Computed values

cubic LiZn(100) grown on cubic TiN(100) by r2SCAN+rVV10 -> interfacial work of separation 1.96 J/m2, smallest cross-interface atomic separation 1.96 Å, contact potential difference (CPD) 0.574 eV
cubic ScAl₃(110) grown on tetragonal LaCuOS(102) by r2SCAN+rVV10 (remark: this method failed a lab check: work of separation) -> interfacial work of separation 1.72 J/m2
Sb(0001)/LiGaO₂(010) (β-NaFeO2 type) interface by r2SCAN+rVV10 (remark: this method failed a lab check: a work of adhesion's change between two substrates) -> interfacial work of separation 0.440 J/m2, metal–substrate work of adhesion Wa (not exceeding 2σ_metal) 0.436 J/m2
rhombohedral SrSn₂As₂(0001) grown on cubic YB₆(111) by r2SCAN+rVV10 -> interfacial work of separation 0.599 J/m2, smallest cross-interface atomic separation 2.34 Å, contact potential difference (CPD) -0.325 eV
L12 NbIr₃(100) grown on orthorhombic Ca₂Si(001) by r2SCAN+rVV10 (remark: this method failed a lab check: work of separation) -> interfacial work of separation 3.66 J/m2
Ti(0001)/ZnO(10−10) (wurtzite type) interface by r2SCAN+rVV10 (remark: this method failed its lab check) -> interfacial work of separation 3.22 J/m2, metal–substrate work of adhesion Wa (not exceeding 2σ_metal) 3.22 J/m2, contact angle (CA) 70 deg
hexagonal Hf(10-11) grown on orthorhombic V₆Si₅(010) by r2SCAN+rVV10 -> interfacial work of separation 4.48 J/m2, smallest cross-interface atomic separation 2.61 Å, contact potential difference (CPD) -0.63 eV
Cr(110)/ZrO₂(110) (polar orthorhombic hafnia structure) interface by r2SCAN+rVV10 (remark: this method failed a lab check: a work of adhesion's change between two substrates) -> interfacial work of separation 2.23 J/m2, metal–substrate work of adhesion Wa (not exceeding 2σ_metal) 2.23 J/m2, contact angle (CA) 107 deg
Fe(110)/Mo₂C(101) (ζ-Fe2N type) interface by r2SCAN+rVV10 -> interfacial work of separation 4.36 J/m2, metal–substrate work of adhesion Wa (not exceeding 2σ_metal) 4.36 J/m2, contact angle (CA) 57.7 deg, equilibrium interfacial distance d0 1.52 Å
α-CdP₂(100) grown on CdSb-type ZnAs(100) by r2SCAN+rVV10 -> interfacial work of separation 0.941 J/m2, smallest cross-interface atomic separation 2.38 Å, interface dipole (ID) -1.24 eV
Pt(111)/Ga₂O₃(01−12) (corundum structure) interface by r2SCAN+rVV10 (remark: this method failed a lab check: a work of adhesion's change between two substrates) -> interfacial work of separation 1.62 J/m2, metal–substrate work of adhesion Wa (not exceeding 2σ_metal) 1.62 J/m2, contact angle (CA) 103 deg
CsCl-type TbZn(110) grown on bcc Ra(110) by r2SCAN+rVV10 -> interfacial work of separation 1.12 J/m2, smallest cross-interface atomic separation 3.60 Å, contact potential difference (CPD) 1.25 eV
Pb(111)/V-ended VB₂(0001) (aluminium diboride type) interface by r2SCAN+rVV10 -> interfacial work of separation 2.86 J/m2, metal–substrate work of adhesion Wa (not exceeding 2σ_metal) 0.93 J/m2, contact angle (CA) 0 deg, equilibrium interfacial distance d0 2.33 Å
orthorhombic IrGe(001) grown on orthorhombic ZrGe₂(010) by r2SCAN+rVV10 -> interfacial work of separation 2.92 J/m2, smallest cross-interface atomic separation 2.51 Å, contact potential difference (CPD) 1.00 eV
L10 MnPt(110) grown on hexagonal NiAs(10-11) by r2SCAN+rVV10 -> interfacial work of separation 3.19 J/m2, smallest cross-interface atomic separation 2.46 Å, contact potential difference (CPD) -0.0155 eV
tetragonal Hf₃Si₂(100) grown on rock-salt ErAs(100) by r2SCAN+rVV10 -> interfacial work of separation 1.75 J/m2, smallest cross-interface atomic separation 2.53 Å, contact potential difference (CPD) -0.60 eV
P63/mmc Ru(0001) on R-3m SrSn2As2(0001) by r2SCAN+rVV10 -> interfacial work of separation 1.98 J/m2, smallest cross-interface atomic separation 2.56 Å, contact potential difference (CPD) 1.26 eV
hexagonal Sm(0001) grown on cubic InAs(110) by r2SCAN+rVV10 (remark: this method failed a lab check: work of separation) -> interfacial work of separation 2.27 J/m2
hexagonal Ti(0001) grown on antifluorite Ir₂P(111) by r2SCAN+rVV10 -> interfacial work of separation 5.16 J/m2, smallest cross-interface atomic separation 2.32 Å, contact potential difference (CPD) -0.409 eV
cubic CdSe(110) grown on cubic CuI(110) by r2SCAN+rVV10 -> interfacial work of separation 0.734 J/m2, smallest cross-interface atomic separation 2.35 Å, interface dipole (ID) 0.0986 eV
orthorhombic CsS(010) grown on rhombohedral Te₄O₉(0001) by r2SCAN+rVV10 -> interfacial work of separation 0.36 J/m2, smallest cross-interface atomic separation 2.76 Å, interface dipole (ID) -0.18 eV
hexagonal SrAs(10-10) grown on rhombohedral MoS₂(0001) by r2SCAN+rVV10 -> interfacial work of separation 0.70 J/m2, smallest cross-interface atomic separation 2.96 Å, interface dipole (ID) -1.64 eV
rhombohedral Sb(01-15) grown on L10 MnPt(110) by r2SCAN+rVV10 -> interfacial work of separation 1.86 J/m2, smallest cross-interface atomic separation 2.63 Å, contact potential difference (CPD) -0.39 eV
orthorhombic YAlO₃(001) grown on cubic GaSb(110) by r2SCAN+rVV10 -> interfacial work of separation 0.74 J/m2, smallest cross-interface atomic separation 1.88 Å, interface dipole (ID) -0.50 eV
TiSi₂(010) [Fddd] grown on tetragonal PbClF(001) by r2SCAN+rVV10 (remark: this method failed a lab check: work of separation) -> interfacial work of separation 0.49 J/m2
hexagonal InGaO₃(11-20) grown on cubic PbS(100) by r2SCAN+rVV10 -> interfacial work of separation 1.37 J/m2, smallest cross-interface atomic separation 2.43 Å, interface dipole (ID) 0.37 eV
R-3m Sb2Te3(0001) on Fm-3m PoO2(111) by r2SCAN+rVV10 -> interfacial work of separation 0.39 J/m2, smallest cross-interface atomic separation 3.09 Å, interface dipole (ID) -0.56 eV
orthorhombic ZrSi(001) grown on fcc Cu(100), coincidence cell 3 by r2SCAN+rVV10 -> interfacial work of separation 3.04 J/m2, smallest cross-interface atomic separation 2.36 Å, contact potential difference (CPD) -1.03 eV
AgMg(110)/B-ended W₂B(001) (CuAl2 type) interface by r2SCAN+rVV10 -> interfacial work of separation 2.59 J/m2, metal–substrate work of adhesion Wa (not exceeding 2σ_metal) 2.18 J/m2, contact angle (CA) 0 deg, equilibrium interfacial distance d0 1.65 Å
Bi(0001) on ZrO2(001) (baddeleyite structure) by r2SCAN+rVV10 (remark: this method failed a lab check: a work of adhesion's change between two substrates) -> interfacial work of separation 0.430 J/m2, metal–substrate work of adhesion Wa (not exceeding 2σ_metal) 0.432 J/m2, contact angle (CA) 67.2 deg
Rh(001) on WO3(−101) (monoclinic tungsten trioxide structure) by r2SCAN+rVV10 (remark: this method failed a lab check: a work of adhesion's change between two substrates) -> interfacial work of separation 0.910 J/m2, metal–substrate work of adhesion Wa (not exceeding 2σ_metal) 0.914 J/m2, contact angle (CA) 135 deg
hexagonal CrSb(10-11) grown on tetragonal Ca₄As₂O(001) by r2SCAN+rVV10 (remark: this method failed a lab check: work of separation) -> interfacial work of separation 1.26 J/m2